Computed values

compound & space group & method & remark & result \\
\hline
cubic CsPbCl3 & Pm-3m & r2SCAN+rVV10 & - & cell volume V 178.2 Å³; number of formula units Z 1 \\
MnFe$_{3}$Al$_{4}$ & P4/mmm & r2SCAN meta-GGA & - & cell volume V 104.3 Å³; number of formula units Z 1 \\
Na$_{2}$CuGe$_{2}$O$_{6}$ & P2$_{1}$/c & GGA-PBE & - & cell volume V 328.1 Å³; number of formula units Z 2; volume per atom 14.91 Å³ \\
MgSnN2 & R3m & GGA-PBEsol & - & cell volume V (hexagonal axes) 168.8 Å³; number of atoms in the cell 12 \\
Cd5S2SeTe2 & R3m & GGA-PBEsol & - & cell volume V (hexagonal axes) 871.9 Å³; number of atoms in the cell 30; volume per atom 29.06 Å³ \\
La$_{2}$PbSe & I4$_{1}$/amd & r2SCAN+rVV10 & - & cell volume V (16 atoms) 517.9 Å³ \\
aluminum thiophosphate (AlPS$_{4}$) & P$\bar{4}$2c & rev-vdW-DF2 & - & cell volume V 287.6 Å³; number of formula units Z 2 \\
NaCo2SbO4 & P4/nmm & PBE+U & - & cell volume V 247.0 Å³; number of formula units Z 2; volume per atom 15.44 Å³ \\
K2BrClF2 & Fmm2 & r2SCAN meta-GGA & - & cell volume V (Z = 4) 548.3 Å³; volume per atom 22.85 Å³ \\
SrI2 & Pbca & GGA-PBEsol & - & cell volume V (Z = 8) 968.2 Å³ \\
CuGeSiP$_{3}$ & Cm & GGA-PBEsol & - & cell volume V (Z = 2) 219.7 Å³ \\
scheelite-type BaWO4 & I41/a & sX-LDA & - & cell volume V (24 atoms) 376.8 Å³ \\
LaPd$_{2}$Ga$_{2}$ & P4/nmm & r2SCAN meta-GGA & - & cell volume V 196.1 Å³; number of formula units Z 2; volume per atom 19.61 Å³ \\
MoWSi2C4 & P3m1 & HSE06 hybrid DFT & - & cell volume V 90.84 Å³; number of atoms in the cell 8 \\
Ta2NbN3 & R32 & PET-OMAD-S (machine-learned potential) & - & cell volume V (hexagonal axes) 191.7 Å³; number of formula units Z 3 \\
Ba3GeO5 & P-43m & rVV10 & - & cell volume V 177.8 Å³; number of atoms in the cell 9 \\
MgScCu$_{2}$ & Immm & GGA-PBEsol & - & cell volume V 125.4 Å³; number of formula units Z 2 \\
Zr$_{2}$PtNiGe$_{2}$ & R3m & MACE-MPA-0 (machine-learned potential) & - & cell volume V (hexagonal axes, Z = 3) 333.2 Å³ \\
SrPdCu & Pnma & r2SCAN meta-GGA & - & cell volume V 254.2 Å³; number of atoms in the cell 12 \\
zinc dichloride (ZnCl$_{2}$) & R$\bar{3}$m & rev-vdW-DF2 & - & cell volume V (hexagonal axes) 191.1 Å³; number of atoms in the cell 9; volume per atom 21.24 Å³ \\
beta-SrCN2 & R-3m & r2SCAN meta-GGA & - & cell volume V (hexagonal axes) 206.3 Å³; number of atoms in the cell 12; volume per atom 17.19 Å³ \\
NiPd$_{2}$F$_{9}$ & P321 & r2SCAN+U & - & cell volume V (Z = 1) 153.8 Å³ \\
H$_{2}$SeCl & P1 & DFT-LDA & doubtful & cell volume V (Z = 2) 132.6 Å³; volume per atom 16.58 Å³ \\
Cd2AsCl & R3m & PET-OMAD-S (machine-learned potential) & - & cell volume V (hexagonal axes, Z = 3) 348.1 Å³ \\
AgIn$_{31}$Sn$_{16}$S$_{16}$ & P2 & r2SCAN+rVV10 & - & cell volume V 1934 Å³; number of formula units Z 1; volume per atom 30.22 Å³ \\
dipotassium tungstate (K$_{2}$WO$_{4}$) & C2/m & r2SCAN meta-GGA & - & cell volume V (28 atoms) 511.3 Å³ \\
MgSi$_{10}$C$_{10}$ & R3m & GGA-PBEsol & - & cell volume V (hexagonal axes) 664.7 Å³; number of formula units Z 3 \\
In$_{4}$PAs$_{2}$Sb & I$\bar{4}$2m & r2SCAN+SOC & - & cell volume V 468.4 Å³; number of formula units Z 2 \\
Mg$_{2}$Al$_{3}$GaO$_{8}$ & R$\bar{3}$m & r2SCAN meta-GGA & - & cell volume V (hexagonal axes) 405.8 Å³; number of atoms in the cell 42 \\
dinickel boride (Ni$_{2}$B) & C2/m & r2SCAN meta-GGA & - & cell volume V (12 atoms) 106.6 Å³; volume per atom 8.880 Å³ \\
Th$_{2}$RhBi$_{2}$ & Pn$\bar{3}$m & r2SCAN+D4 & - & cell volume V (10 atoms) 297.9 Å³ \\
BaGdO2 & R-3m & BEEF-vdW & - & cell volume V (hexagonal axes) 215.8 Å³; number of atoms in the cell 12 \\